Computed values

According to HSE06 + SOC, hole carriers in CaInNbO5 (C2/c, monoclinic) has a highest power factor normalised by the relaxation time at 300 K of 13 ×10¹⁰ W/(m K² s), a highest power factor normalised by the relaxation time at 600 K of 19 ×10¹⁰ W/(m K² s) and a highest power factor normalised by the relaxation time at 900 K of 21 ×10¹⁰ W/(m K² s).
At the DFT (r2SCAN) level, ruthenium dissolved at low concentration in θ-TaN (P-6m2, hexagonal) (remark: it replaces Ta; with a chemical potential of -1.59 eV for the replaced atom) shows a ΔH_sol (elemental solute reference) of 2.36 eV.